First-principles data

When Pm-3m TmAu(111) on F-43m CuI(111)A, fit 2 is calculated with r2SCAN+rVV10, the shortest distance across is 2.43 Å and the interface dipole is -1.35 eV. When Cd2Be3STe4 [R3m] is calculated with r2SCAN, the formation energy is -0.50 eV/atom. We ran LAK on Sr2NiGe [R3m] (remark: doubtful: it includes the strain energy of another functional's geometry) and found that its formation energy is -0.33 eV/atom. When Li4Y3NpSe8 [R-3m] is calculated with r2SCAN, the sizes of spin moments (with spin-orbit coupling, Np) is 3.55 μB. We ran r2SCAN on Lu2Pd2O7 [Fd-3m] and found that its field gradient Vzz (Lu) is -21.3 ×10²¹ V/m², its field gradient's asymmetry (Lu) is 0.00, its quadrupole coupling size (Lu) is 1797 MHz and its highest NQR line (Lu) is 385 MHz. When CdV2(P2O7)2 [P-1] (at 600 K) is calculated with r2SCAN+U, the cubic forces at classical thermal displacements percent of harmonic is 18, the four phonon percent of heat carrying phonons scattering is 23 and the tunnelling percent of conductivity is 47. When Ba6Sr23 [Fm-3m] is calculated with r2SCAN, the volume is 62.3 Å³/atom. When GdCr2Al20 [Fd-3m] is calculated with r2SCAN, the shear modulus is 59.4 GPa, the Young's modulus is 147 GPa, the Poisson ratio is 0.24, the density is 3.60 g/cm³, the hydrostatic bulk modulus is 92.3 GPa and the universal anisotropy index is 0.02. When CuRhTeO6 [P-31c] is calculated with r2SCAN, the log moment slope with log volume is 0.03 and the hydrostatic bulk modulus is 134 GPa. When iridium(VI) oxide (IrO3) [R-3c] is calculated with r2SCAN, the interband ε2 (0.5 eV) is 76, the interband ε2 (0.75 eV) is 54, the interband ε2 (1 eV) is 31, the interband ε2 (1.25 eV) is 17, the interband ε2 (1.5 eV) is 8.6 and the interband ε2 (2 eV) is 8.2. When Ca4Rh2Ag [I4/mmm] is calculated with r2SCAN, the formation energy is -0.26 eV/atom. When Pt5Si [C2/m] is calculated with r2SCAN (remark: metallic, and in good metals electrons carry most of the heat), the bulk over shear modulus is 3.93, the longitudinal sound speed is 3.81 km/s, the transverse sound speed is 1.66 km/s, the mean sound speed is 1.88 km/s, the Debye temperature is 226 K and the minimum lattice thermal conductivity is 0.65 W/(m K). We ran PBEsol on a substitutional Ni impurity at the Ru site (site 4 of 5) in Ru5Co7 [P3m1] (6.67% Ni) and found that its density of states within about 0.4 eV of the Fermi level is 1.119 states/eV per atom, its spin polarisation near the Fermi level is -15.14 %, its net spin moment of the cell is 27.25 μB and its largest spin moment on one atom is 1.665 μB. We ran r2SCAN+rVV10 on tetragonal CuInSe2(110) on a cubic BAs(110) substrate and found that its work of separation is 0.938 J/m², its shortest distance across is 2.03 Å and its interface dipole is -0.354 eV. When ZrTa2Fe3 [P4/mmm] is calculated with r2SCAN, the nearest neighbours (Ta–Fe) is 2.59 Å and the nearest neighbours (Zr–Fe) is 2.82 Å. We ran r2SCAN with HSE06 band edges on a missing Ir atom in BiGaIr2S6 [P2_1/m] (site 2e at 0.25 0.25 0.75, in the growth that favours it most) and found that its formation energy with Fermi level at valence band top (charge +1) is 2.29 eV and its formation energy with Fermi level at valence band top (charge -3) is 3.54 eV. We ran r2SCAN on Li4SmDy3S8 [R-3m] and found that its energy above hull is 2 meV/atom and its density is 4.64 g/cm³. When Se70.5Sb12S10.5Si7 glass is calculated with a learned potential (remark: the network and its density may be an artifact of the potential), the density is 4.053 g/cm³ and the number density is 32.285 atoms/nm³. When electrons in Ca3Al2As4 [C2/c] is calculated with HSE06 + spin-orbit coupling, the Seebeck coefficient at 900 K (doping 1e+18 per cm³) is -694 μV/K, the Seebeck coefficient at 900 K (doping 1e+19 per cm³) is -497 μV/K, the Seebeck coefficient at 900 K (doping 1e+20 per cm³) is -304 μV/K and the Seebeck coefficient at 900 K (doping 1e+21 per cm³) is -138 μV/K. When NaCoRhF6 [P312] is calculated with r2SCAN+U, the site moments (Co) is 2.65 μB. We ran r2SCAN+U on double perovskite La2CoPtO6 (at 300 K) and found that its frequency below which heat is carried in 100 nm grains (50%) is 62 cm-1 and its frequency below which heat is carried in 100 nm grains (90%) is 187 cm-1. When the cubic RuAl(111)/trigonal HfSe2(0001) contact is calculated with r2SCAN+rVV10 with HSE06 band edges (remark: this method failed a lab check: a barrier's change between two metals on one substrate), the electron barrier is 0.16 eV and the hole barrier is 0.84 eV. We ran r2SCAN and r2SCAN+rVV10 on ZnInGaTeSe3 [P1] (remark: signs depend on the cell's orientation) and found that its Pockels coefficient (r61) is -0.20 pm/V, its Pockels coefficient (r42) is 0.15 pm/V, its Pockels coefficient (r21) is -0.14 pm/V, its Pockels coefficient (r11) is 0.10 pm/V, its Pockels coefficient (r51) is 0.06 pm/V and its Pockels coefficient (r62) is 0.02 pm/V. We ran r2SCAN+rVV10 and r2SCAN on BiSbTe2S [R3m] and found that its largest clamped film e31f is 0.36 C/m² and its largest harvesting figure is 0.14 GPa.